DFT results

AlCuNi in P3m1
functional: r²SCAN
volume: 11.7 Å³/atom

GaAs/InxGa1−xAs (x = 0.1875) heterojunction (substrate: GaAs(110))
functional: HSE06 with spin–orbit coupling
electron barrier from the first layer into the second: -0.142 eV
hole barrier from the first layer into the second: -0.106 eV
computed first layer's gap: 1.30 eV
computed second layer's gap: 1.06 eV